Calculated properties

According to GFN1-xTB (tight binding), In$_{2}$GaP$_{2}$As [P3m1, no. 156] has a volume of the conventional unit cell of 151.4 Å³ and a number of atoms in the cell of 6. At the MACE-MPA-0+D3(BJ) (machine-learned potential) level, Li$_{3}$AgCl$_{3}$Br [I4mm, no. 107] (remark: doubtful: it relaxed to a cell whose proportions differ from the given one's by over 8%) shows a volume of the conventional unit cell of 304.0 Å³ and a number of formula units Z of 2. At the GGA-PBEsol level, antiperovskite lithium oxychloride shows a volume of the conventional unit cell of 56.47 Å³ and a number of atoms in the cell of 5. At the r²SCAN level, Cu$_{2}$RhO$_{3}$ [C2/m, no. 12] shows a volume of the conventional unit cell of 273.4 Å³ and a number of atoms in the cell of 24. According to r²SCAN+rVV10, La$_{6}$PtBr$_{10}$ [P-1, no. 2] has a volume of the conventional unit cell of 561.3 Å³, a number of atoms in the cell of 17 and a volume per atom of 33.02 Å³. According to r²SCAN, CrVO4 [C2/m] has a volume of the conventional unit cell of 269.8 Å³ and a number of formula units Z of 4. According to r²SCAN0, Cs15Ca16CrI16Br32 [Cm] has a volume of the conventional unit cell (160 atoms) of 6294 Å³. According to rVV10+U, Cu$_{2}$AlBSe$_{4}$ [I-4, no. 82] has a volume of the conventional unit cell of 323.4 Å³ and a number of formula units Z of 2. At the RPBE level, silver antimony selenide [P4/mmm, no. 123] shows a volume of the conventional unit cell (Z = 1) of 99.19 Å³ and a volume per atom of 24.80 Å³. At the GGA-PBEsol level, HfTiGe$_{4}$ [C2/m, no. 12] shows a volume of the conventional unit cell of 199.3 Å³, a number of formula units Z of 2 and a volume per atom of 16.61 Å³. According to r²SCAN, WNi$_{6}$Ga [P4/mmm, no. 123] has a volume of the conventional unit cell (8 atoms) of 90.82 Å³ and a volume per atom of 11.35 Å³. According to PET-OMAD-S (machine-learned potential), Hf$_{2}$Sn$_{2}$S$_{7}$Te [Cm, no. 8] has a volume of the conventional unit cell of 570.1 Å³, a number of atoms in the cell of 24 and a volume per atom of 23.75 Å³. At the MACE-MPA-0 (machine-learned potential) level, ScRh2Sn [P4/mmm] shows a volume of the conventional unit cell of 66.77 Å³, a number of formula units Z of 1 and a volume per atom of 16.69 Å³. At the r²SCAN level, HfTiNi$_{4}$ [F-43m, no. 216] shows a volume of the conventional unit cell of 308.6 Å³ and a number of atoms in the cell of 24. According to r²SCAN+U, LiTiF$_{4}$ [I4$_{1}$md, no. 109] has a volume of the conventional unit cell of 271.0 Å³, a number of atoms in the cell of 24 and a volume per atom of 11.29 Å³. According to r²SCAN+rVV10, Cs$_{3}$Np$_{2}$OCl$_{10}$ [I4/mmm, no. 139] has a volume of the conventional unit cell (32 atoms) of 1060 Å³. At the MACE-MPA-0 (machine-learned potential) level, Ti4PN2S [P-6m2] shows a volume of the conventional unit cell (8 atoms) of 97.20 Å³. According to GGA-PBEsol, Pt4CoAl3 [P3m1] has a volume of the conventional unit cell (8 atoms) of 113.6 Å³. At the HSE level, Zr4NbN7 [C2/m] shows a volume of the conventional unit cell of 280.3 Å³ and a number of atoms in the cell of 24. According to r²SCAN+SOC, TaS [I41md] has a volume of the conventional unit cell (Z = 4) of 122.5 Å³ and a volume per atom of 15.31 Å³. At the r²SCAN+U level, Li$_{3}$Zn$_{3}$Ti$_{6}$O$_{16}$ [P2$_{1}$, no. 4] shows a volume of the conventional unit cell (Z = 2) of 589.7 Å³ and a volume per atom of 10.53 Å³. According to rSCAN, Au2Al2SSe3 [C2] has a volume of the conventional unit cell of 375.9 Å³ and a number of formula units Z of 2. According to GGA-PBEsol, CaRuO3 [Pnma] has a volume of the conventional unit cell (20 atoms) of 221.8 Å³ and a volume per atom of 11.09 Å³. At the r²SCAN+rVV10 level, Fe$_{3}$Cu$_{3}$Sb$_{2}$As [P-6, no. 174] (remark: not the ground state) shows a volume of the conventional unit cell (9 atoms) of 144.4 Å³. According to GGA-PBEsol, Ti$_{2}$Ge [I4/mcm, no. 140] has a volume of the conventional unit cell (12 atoms) of 189.4 Å³. At the DFT-LDA level, PdPtI$_{4}$ [Pc, no. 7] shows a volume of the conventional unit cell of 345.2 Å³ and a number of formula units Z of 2. According to r²SCAN+rVV10, Ta7InTe2 [P4/mmm] has a volume of the conventional unit cell (Z = 1) of 218.8 Å³ and a volume per atom of 21.88 Å³. At the r²SCAN level, Pt$_{4}$Be$_{3}$ [Im-3m, no. 229] shows a volume of the conventional unit cell of 172.5 Å³ and a number of formula units Z of 2. According to r²SCAN, Sc5Sb4Se [R-3m] has a volume of the conventional unit cell (hexagonal axes) of 732.3 Å³ and a number of formula units Z of 3. According to r²SCAN, NiRhSnTe [P2$_{1}$/m, no. 11] has a volume of the conventional unit cell (8 atoms) of 147.4 Å³. According to r²SCAN+rVV10, Zr2SnO2Se4 [R-3m] has a volume of the conventional unit cell (hexagonal axes, 27 atoms) of 559.7 Å³. At the MACE-MPA-0 (machine-learned potential) level, CsCeS$_{2}$ [R-3m, no. 166] shows a volume of the conventional unit cell (hexagonal axes, Z = 3) of 381.1 Å³.